Calculated properties

PET-MAD-S 1.6 (machine-learned potential) gives Ag2CaSnS4 in I-42m, #121 a volume of the unit cell of 406.9 Å³, a number of formula units Z of 2 and a volume per atom of 25.43 Å³.